r2SCAN meta-GGA gives V6AlGe (Pm-3, No. 200) a total magnetic moment per formula unit of 2.38 μB.

r2SCAN+rVV10 predicts that Cd4Mn5Te9 (I-4m2, No. 119) has a total magnetic moment per formula unit of 0.00 μB.

r2SCAN meta-GGA gives Hf2Ge3Sb (P4mm, No. 99) a total magnetic moment per formula unit of 0.00 μB.

DFT-LDA gives FePS3 (C2/m, No. 12) (remark: not the ground state) a total magnetic moment per formula unit of 0.00 μB.

r2SCAN+rVV10 predicts that MgInAlS4 (P2/m, No. 10) has a total magnetic moment per formula unit of 0.00 μB.

r2SCAN+rVV10 gives Cs2HgGePo4 (I-42m, No. 121) a total magnetic moment per formula unit of 0.00 μB.

optB86b-vdW+U+SOC gives MoHgInF6 (P312, No. 149) (remark: another spin order may be lower) a total magnetic moment per formula unit of 0.94 μB.

r2SCAN-L gives MnCN2 (P6_3/mmc, No. 194) (remark: not the ground state) a total magnetic moment per formula unit of 5.0 μB.

r2SCAN+U predicts that MnF4 (P-1, No. 2) (remark: the magnetic order is undecided) has a total magnetic moment per formula unit of 0.00 μB.

r2SCAN+U gives Bi2FeTa3O12 (Pc, No. 7) a total magnetic moment per formula unit of 0.00 μB.

r2SCAN+U predicts that K2AgMnBr6 (P2_1/c, No. 14) has a total magnetic moment per formula unit of 4.0 μB.

DFT (PBE) predicts that MgCuO2 (Pmn2_1, No. 31) (remark: another spin order may be lower) has a total magnetic moment per formula unit of 0.78 μB.

r2SCAN meta-GGA predicts that Rb4Ag4BrF15 (Cm, No. 8) has a total magnetic moment per formula unit of 0.00 μB.

HSE06 hybrid DFT gives Li12WMo5O24 (P1) a total magnetic moment per formula unit of 0.00 μB.

r2SCAN+rVV10 gives In2Po2Te (Imm2, No. 44) a total magnetic moment per formula unit of 0.00 μB.

r2SCAN meta-GGA predicts that CrTaF6 (Fm-3m, No. 225) (remark: doubtful: two programs disagree under PBEsol; other calculations of this phase find no net moment) has a total magnetic moment per formula unit of 5.00 μB.

PBEsol+SOC gives Na2LiMnH6 (P-3m1, No. 164) (remark: another spin order may be lower) a total magnetic moment per formula unit of 2.0 μB.

r2SCAN+rVV10 gives TlAgTe (P6_3/mmc, No. 194) a total magnetic moment per formula unit of 0.00 μB.

r2SCAN+rVV10 predicts that TlTaO2I2 (P4/mmm, No. 123) has a total magnetic moment per formula unit of 0.00 μB.

r2SCAN meta-GGA gives Zr2W3Re (P4_332, No. 212) a total magnetic moment per formula unit of 0.00 μB.

DFT (PBE) predicts that CaTiAsCl (Pmm2, No. 25) (remark: doubtful: the run may have ended in a false, metastable or unconverged electronic or spin state) has a total magnetic moment per formula unit of 0.00 μB.

r2SCAN+rVV10 predicts that Pb2CdS3 (Pnma, No. 62) has a total magnetic moment per formula unit of 0.00 μB.

r2SCAN meta-GGA gives In2Se3 (P31m) a total magnetic moment per formula unit of 0.00 μB.

r2SCANh gives LiBi3O4Cl2 (Amm2, No. 38) a total magnetic moment per formula unit of 0.00 μB.

HSE06 hybrid DFT gives TlAgSe2 (P-31m, No. 162) a total magnetic moment per formula unit of 0.00 μB.

r2SCAN+U+rVV10 gives K2VO(SeO4)2 (Cc) (remark: the magnetic order is undecided) a total magnetic moment per formula unit of 1.00 μB.

r2SCAN+rVV10 gives LuBiTe (P4/nmm, No. 129) a total magnetic moment per formula unit of 0.00 μB.

r2SCAN+D4 gives GeH4 (P21/c) a total magnetic moment per formula unit of 0.00 μB.

r2SCAN meta-GGA gives LaAu3C3 (C2/m) a total magnetic moment per formula unit of 0.00 μB.

r2SCANh gives Li6Mg7HfP8 (F-43m, No. 216) a total magnetic moment per formula unit of 0.00 μB.

r2SCAN meta-GGA predicts that MnCo2AuN (P4/mmm, No. 123) has a total magnetic moment per formula unit of 6.91 μB.

r2SCAN meta-GGA predicts that LuBiO3 (R3c, No. 161) has a total magnetic moment per formula unit of 0.00 μB.